Ag1 O5 Te1 V1 [P21/c, monoclinic] by HSE06 -> calculated least direct gap 3.95 eV, calculated band gap with spin-orbit coupling 3.80 eV, calculated least direct gap with spin-orbit coupling 3.89 eV
Ba2 Li1 Pd1 [R3m, rhombohedral], on the lattice of Ba2NiLi by PBEsol -> density of states within about 0.2 eV of the Fermi level 0.952 states/eV per atom, mean Fermi velocity 2.689 10⁵ m/s
Cu4 Fe1 Sc5 [P4/mmm, tetragonal] by r²SCAN -> mean field temperature 1010 K, Curie Weiss temperature 1010 K
Br6 Na2 Tc1 [P21/c, monoclinic] by r²SCAN+rVV10 -> isochoric specific heat at 298 K 0.348 J/(g K)
C12H10MnN4O10 [C2/c] by r²SCAN+rVV10 -> electrons per atom (filled shells, N 2p) 3.3, band centre from the valence band top (filled shells, N 2p) -5.69 eV, electrons per atom (filled shells, H 1s) 0.5, band centre from the valence band top (filled shells, H 1s) -8.38 eV
ZrO2 [Pca21], electrons by HSE06+SOC -> Seebeck coefficient at 300 K (doping 1e+18 per cm³) -736 μV/K, Seebeck coefficient at 300 K (doping 1e+19 per cm³) -538 μV/K, Seebeck coefficient at 300 K (doping 1e+20 per cm³) -342 μV/K, Seebeck coefficient at 300 K (doping 1e+21 per cm³) -159 μV/K
Br2 Cd1 H2 O2 Yb1 [P3m1, trigonal] by r²SCAN+rVV10 -> states at the Fermi level 0.40 per eV per atom
Na2 Nb1 O6 Sb1 [P21/c, monoclinic], missing O atom by the study of a defect in HSE06 (with r²SCAN's lattice and size correction) -> defect's donor level by HSE06, below the conduction-band bottom 1.96 eV, distance of the anion vacancy's deepest level from a band edge, by HSE06 1.96 eV
Cd1 Se2 Te2 Zn3 [R3m, rhombohedral], +2.25% uniaxial strain along [11-20], other dimensions held by PET-OMat-S (machine-learned potential) -> energy relative to the unstrained cell 3.125 meV/atom, uniaxial stress, positive in tension 1.556 GPa
Ge1 Nb2 Si1 Y2 [P4mm, tetragonal] by r²SCAN -> nearest neighbours (Nb–Si) 2.72 Å, nearest neighbours (Nb–Ge) 2.77 Å, nearest neighbours (Y–Ge) 2.97 Å, nearest neighbours (Y–Si) 2.97 Å
Zr3Pt2AuAl3 [P-62m], (10-10) surface, 5.9 Å film by HSE06 -> density of states within about 0.2 eV of the Fermi level 0.418 states/eV per atom
Ag1 Co4 Nb2 W1 [Pmmm, orthorhombic], +3% uniaxial strain along [100] by r²SCAN -> density of states within about 0.2 eV of the Fermi level 0.841 states/eV per atom, energy relative to the unstrained cell 5.833 meV/atom, uniaxial stress, positive in tension 4.952 GPa
Al1 Li1 S2 [R-3m, rhombohedral] by r²SCAN+rVV10 -> electrons' least distance to the next band, among the states near their edge 1.94 eV, electron mass in the lightest direction 0.37 mₑ, electron mass in the heaviest direction 1.84 mₑ, distance from the electrons' edge to the other spin's 0.00 eV, electrons' distance to the next band at their edge 2.04 eV, holes' least distance to the next band, among the states near their edge 0.00 eV
Pt3 Y4 Zn1 [Imm2, orthorhombic] by r²SCAN -> electrons per atom (filled shells, Y 4d) 2.0, band centre from the Fermi level (filled shells, Y 4d) -2.40 eV, electrons per atom (filled shells, Pt 5d) 9.1, band centre from the Fermi level (filled shells, Pt 5d) -3.51 eV, electrons per atom (filled shells, Zn 3d) 9.9, band centre from the Fermi level (filled shells, Zn 3d) -7.42 eV
VMo2B4 [Immm] by r²SCAN -> bulk modulus 308 GPa
Bi1 In1 Se3 [R3m, rhombohedral] by r²SCAN+rVV10 -> elastic constant (C11) 78.5 GPa, elastic constant (C12) 40.1 GPa, elastic constant (C13) 18.5 GPa, elastic constant (C33) 35.9 GPa, elastic constant (C44) 10.5 GPa, elastic constant (C14) 1.1 GPa